{"compound": "arsenic triselenide", "space_group": "#2", "method": "r²SCAN+rVV10", "unit cell volume (Z = 4) [Å³]": 554.8}
{"compound": "K2Mn2FeS4", "space_group": "#37", "method": "DFT-PBE", "unit cell volume (36 atoms) [Å³]": 793.1}